compound	symmetry	case	theory	remark	result	experimental value
AgBC$_4$N$_4$	P-43m, cubic	+0.75% axial strain in the [111] direction	HSE06	-	calculated smallest direct gap 6.088 eV	-
kukharenkoite-(La) (Ba$_2$La(CO$_3$)$_3$F)	-	(001) surface, top layer BaF, then 2 O	r2SCAN	-	Δz of surface Ba (positive away from the slab center) -0.26 angstrom; Δz of surface F (positive away from the slab center) -0.11 angstrom	-
Ca$_2$AuO$_2$Br (11-20) surface	R-3m, rhombohedral	9.4-Å-thick slab	r2SCAN+D4	-	CBM depth below vacuum 1.74 eV	-
PbSi$_7$P$_{10}$	P1, triclinic	-	r2SCAN	-	calculated smallest direct gap 1.52 eV; calculated band gap in the presence of spin-orbit coupling 1.38 eV	-
EuYb$_2$SbBr$_3$	P4/mmm, tetragonal	-	r2SCAN+rVV10	-	magnetic moment 1.00 μ_B/atom	-
bismuth zinc iron oxide BiZnFeO$_5$	P2$_1$/c, monoclinic	-	r2SCAN+U	-	bulk modulus 106 GPa	-
intermetallic NbAu$_5$	Cmmm, orthorhombic	+1% (001) biaxial strain	LDA	-	density of states N(E) averaged over approximately E$_F$ ± 0.2 eV 0.861 states/eV per atom	-
intermetallic Ca$_4$PdCu	C2/c, monoclinic	-	r2SCAN	-	imaginary part of the interband dielectric function at 0.5 eV 90; imaginary part of the interband dielectric function at 0.75 eV 51; imaginary part of the interband dielectric function at 1 eV 29; imaginary part of the interband dielectric function at 1.25 eV 20; imaginary part of the interband dielectric function at 1.5 eV 14; imaginary part of the interband dielectric function at 2 eV 6.3	-
NiAs-type CrTe	P6$_3$/mmc, hexagonal	-	BEEF-vdW	-	calculated energy gap 0.00 eV	band gap = 0 eV (B8_1 (NiAs type), metallic, no gap)
RuPtCoAl3	P4mm	-1.5% biaxial strain in the (001) plane	r2SCAN	-	magnetic moment 0.06 μ_B/atom	-
intermetallic Pd$_5$Sn$_2$	Cccm, orthorhombic	-	r2SCAN	-	electric field gradient V$_{zz}$ at Sn -9.16 ×10²¹ V/m²; η of the EFG at Sn 0.38	-
titanium chloride TiCl$_3$	C2/c, monoclinic	-	r2SCAN+U+rVV10	-	calculated energy gap 1.65 eV	-
Ra$_2$LuAsO$_6$	Fm-3m, cubic	-	r2SCAN shifted to the HSE06 gap	-	static index of refraction (electronic only) 2.01; high-frequency dielectric constant 4.06; refractive index n (λ = 589 nm) 2.05; V-number 45; energy at which direct absorption first reaches 1 per micrometre 4.66 eV; calculated absorption onset energy minus bandgap 0.17 eV	-
rubidium barium mercury selenide Rb$_2$BaHg$_2$Se$_4$	C2/m, monoclinic	-	r2SCAN+rVV10	-	electric field gradient V$_{zz}$ at Rb 0.70 ×10²¹ V/m²; η of the EFG at Rb 0.89; magnitude of C$_Q$(Rb) 2.27 MHz; highest NQR transition frequency for Rb 1.28 MHz; electric field gradient V$_{zz}$ at Ba 9.33 ×10²¹ V/m²; η of the EFG at Ba 0.10	-
P42/mnm IrO2(110) on Pnma SrIn2O4(001)	-	-	r2SCAN+rVV10	this method failed a lab check: work of separation	work of separation 1.65 J m-2	-
Y$_4$GeO$_8$ (110) surface	Pnma, orthorhombic	top layer YO, then O	r2SCAN	-	Δz of surface O (positive away from the slab center) -0.29 angstrom; Δz of surface Y (positive away from the slab center) -0.15 angstrom	-
bismuth indium oxide BiInO$_3$	Pnma, orthorhombic	Bi 4f7/2	HSE06	-	core-electron binding energy (CEBE) measured from the VB top 155.62 eV	-
sodium lead oxide Na$_4$PbO$_4$	P-1, triclinic	-	r2SCAN shifted to the HSE06 gap	-	energy at which direct absorption first reaches 1 per micrometre 2.83 eV; calculated absorption onset energy minus bandgap 0.02 eV; energy at which direct absorption first reaches 10 per micrometre 3.20 eV; linear absorption coefficient (direct transitions, 589 nm) 0.00 per μm; ideal solar conversion efficiency of a 0.5 micron thick PV cell without phonon-assisted absorption 6.6 %	-
silver copper tantalum sulfide AgCu$_2$TaS$_4$	I-42m, tetragonal	-	r2SCAN shifted to the HSE06 gap	-	calculated absorption onset energy minus bandgap 0.32 eV; energy at which direct absorption first reaches 10 per micrometre 2.43 eV; linear absorption coefficient (direct transitions, 589 nm) 2.8 per μm; ideal solar conversion efficiency of a 0.5 micron thick PV cell without phonon-assisted absorption 20.6 %	-
m-HfO$_2$	-	complex of Lu incorporated on the Hf sublattice and S incorporated on the O sublattice	HSE06	Lu_Hf–S_O(+7) may not be converged; a level of Lu_Hf–S_O may be missing	total magnetic moment in charge state +7 0 Bohr magnetons	-
CsYSSe	R3m	-	r2SCAN	without LO-TO splitting	highest-frequency Γ mode without LO–TO splitting 253 cm-1	-
MgIr3P2	C2/m	-	r2SCAN	-	number of 5d electrons per iridium atom in filled states 8.0; centre of gravity of the occupied Ir 5d states with respect to the Fermi energy -3.58 eV; number of 3p electrons per phosphorus atom in filled states 3.6; centre of gravity of the occupied P 3p states with respect to the Fermi energy -5.87 eV	-
cesium indium bromide Cs$_2$InBr$_5$	P4/mmm, tetragonal	-	r2SCAN+SOC	doubtful	hole effective mass m$_h$* harmonically averaged over directions 1.292 mₑ	-
TeO2	P-1	-	r2SCAN+rVV10	-	nearest-neighbour Te–O distance 1.89 angstrom	-
lithium mercury plutonium oxide LiHgPu$_2$O$_8$	Cmmm, orthorhombic	-	r2SCAN+U	-	electric field gradient V$_{zz}$ at Li -0.25 ×10²¹ V/m²; η of the EFG at Li 0.45; magnitude of C$_Q$(Li) 0.246 MHz; highest NQR transition frequency for Li 0.127 MHz	-
Tl5Nb2S4Cl9	Immm	-	r2SCAN+rVV10	-	splitting of the top two valence bands 0.93 eV	-
Sc$_3$AsTe$_3$	P6$_3$/m, hexagonal	-	r2SCAN+rVV10	-	number of 5s electrons per tellurium atom in filled states 1.8; centre of gravity of the occupied Te 5s states with respect to the Fermi energy -11.10 eV; number of 5p electrons per tellurium atom in filled states 4.6; centre of gravity of the occupied Te 5p states with respect to the Fermi energy -2.65 eV	-
1T-HfS$_2$	P-3m1, trigonal	-	r2SCAN + spin-orbit coupling	The undoped crystal's own electrons and holes change the coefficient by 10 μV/K or more up to 10¹⁸ per cm³ at 900 K, and the second set's often at heavier doping and lower temperature too. Those values hang on the gap, and on giving electrons and holes the same relaxation time. r2SCAN usually makes a gap too narrow. HSE06 gives these bands a gap of 1.84 eV	intrinsic Seebeck coefficient at 600 K with DOS scattering 171 μV K⁻¹; intrinsic Seebeck coefficient at 900 K with DOS scattering 152 μV K⁻¹	-
β-AlGaO$_3$–β-(Al$_x$Ga$_{1-x}$)$_2$O$_3$ (x = 0.375) heterointerface grown on β-AlGaO$_3$(−201)	-	-	a dielectric-dependent hybrid + spin-orbit coupling	-	conduction band step from β-AlGaO$_3$ to β-Al$_{0.75}$Ga$_{1.25}$O$_3$ -0.267 eV; calculated band gap E$_g$ of β-AlGaO$_3$ 6.335 eV; calculated band gap E$_g$ of β-Al$_{0.75}$Ga$_{1.25}$O$_3$ 5.993 eV	-
intermetallic Sr$_3$Mg$_2$In$_4$	C2/m, monoclinic	-	r2SCAN	-	unscreened Drude plasma frequency ħω_p 3.07 eV; minimum principal-axis bare plasma energy ħω_p,min 2.69 eV; energy of the lowest plasmon mode 10.46 eV; plasmonic quality factor −ε$_1$/ε$_2$ at 633 nm 0.22; total solar absorptance of an opaque surface 42 %; VLT (10 nm film) 28 %	-
C$_6$H$_4$KN$_3$O$_3$S	P2$_1$2$_1$2$_1$, orthorhombic	-	HSE06	-	calculated smallest direct gap 4.54 eV; calculated band gap in the presence of spin-orbit coupling 4.42 eV	-
BaTiPb2O6	P4mm	-	optPBE-vdW	-	heat of formation -2.22 eV per atom	-